DFT results

- MoMgPb₂O₆ (space group C2/m): PBEsol cell volume V (20 atoms) 249.3 Å³